Simulation summary

Task: estimate the r2SCAN meta-GGA result for CuAg2Au2Zn (Pmc21).
Answer: average interband ε₂ between 800 and 2500 nm 55